Computed values

compound	space group	theory	remark	volume of the unit cell (Z = 1) [Å³]	volume per atom [Å³]
Hf₃Zn₂Pb	P4/mmm, no. 123	MACE-MPA-0 (machine-learned potential)	doubtful: it relaxed to a cell whose proportions differ from the given one's by over 8%	119.4	19.89